DFT results

- trigonal Cs<sub>3</sub>LiHg<sub>2</sub>F<sub>9</sub> (No. 164): r2SCAN meta-GGA energy above hull 17 meV/atom, cohesive energy 3.15 eV/atom, states at Fermi level 0.17 per eV per atom, unenhanced Sommerfeld coefficient 6.0 mJ/(mol K²), density 6.25 g/cm³, formation energy with spin-orbit coupling -2.318 eV/atom
- VCo6Al5 (Cmmm): r2SCAN meta-GGA energy above hull 13 meV/atom, cohesive energy 4.74 eV/atom, states at Fermi level 0.35 per eV per atom, unenhanced Sommerfeld coefficient 9.8 mJ/(mol K²), density 6.48 g/cm³